DFT results

RhTa5O14 (P2/c) by r2SCAN+rVV10 → total spin moment 0.00 μB per formula unit
Y3GaTe2 (yttrium gallium telluride) (Immm) by HSE → magnetic moment 0.00 μB/formula unit
Ni5Ge (nickel germanide) (Cmmm) by LDA → net magnetic moment 0.80 μB per formula unit
VMoF6 (vanadium molybdenum fluoride) (I4/mmm) by r²SCAN → total spin moment per formula unit 0.43 μB
CrTaCN (R3m) by GGA-PBEsol (remark: another spin order may be lower) → net moment 1.97 μB/formula unit
In6HgCu6BaO14 (R-3) by HSE → total spin moment 0.00 μB/formula unit
Co4GaAlO7 (cobalt gallium aluminum oxide) (P6_3/mmc) by r²SCAN → magnetic moment 0.00 μB/formula unit
Fe6AlSi (iron aluminum silicide) (P4/mmm) by r²SCAN → total magnetic moment 14.41 μB per formula unit